DFT results

Calculations on Ti2Pd4Ge3 in Amm2 with PBE yield a cell volume V of 285.5 Å³ and a number of atoms in the cell of 18.
With PBE, we obtain for Ni3Cd4 in C2/m a unit cell volume of 249.1 Å³ and a number of atoms in the cell of 14.
Calculations on RhTeF in P6_3/mmc with r2SCAN+rVV10 yield a volume of the conventional unit cell of 250.3 Å³ and a number of atoms in the cell of 12.
Calculations on CsRbSr2Sb2 in P4mm with PBEsol yield a cell volume V (6 atoms) of 271.6 Å³ and a volume per atom of 45.26 Å³.
Calculations on CaTiO3 in R-3 with r²SCAN yield a volume of the unit cell (hexagonal axes, 30 atoms) of 363.0 Å³.
Calculations on CaHf3S6 in C2/m with r2SCAN+rVV10 yield a cell volume V of 442.4 Å³ and a number of formula units Z of 2.
Calculations on ZnS in P6_3mc with SevenNet-l3i5 (machine-learned potential) yield a unit cell volume (Z = 20) of 809.7 Å³.
Calculations on Y2PN in P4/mmm with optB88-vdW yield a volume of the unit cell of 75.97 Å³ and a number of atoms in the cell of 4.